## NaCl-type CdS
MS2 results
volume of the unit cell (Z = 4): 161.7 Å³
volume per atom: 20.21 Å³